First-principles data

Ge4SeS3 (P-1), Zr on Ge's site
functional: the study of a defect (r²SCAN+rVV10, against HSE06's band edges)
defect's formation energy in mid-gap, under the growth that favours it: 2.32 eV

2H-SiC (P63mc), V on Si's site
functional: the study of a defect (r²SCAN, against HSE06's band edges)
defect's formation energy in mid-gap, under the growth that favours it: 2.72 eV

xenotime-type LuAsO4, H interstitial
functional: the study of a defect (r²SCAN, against HSE06's band edges)
defect's formation energy in mid-gap, under the growth that favours it: 0.86 eV

Ga7Te10 (R32), Co substituting for Ga
functional: the study of a defect (r²SCAN+rVV10, against HSE06's band edges)
defect's formation energy in mid-gap, under the growth that favours it: 0.54 eV

AgHg2BS4 (Pmn21), H interstitial
functional: the study of a defect (r²SCAN, against HSE06's band edges)
defect's formation energy in mid-gap, under the growth that favours it: 0.78 eV

AgUVO6 (P21/c), N substituting for O
functional: the study of a defect (r²SCAN, against HSE06's band edges)
defect's formation energy in mid-gap, under the growth that favours it: 4.29 eV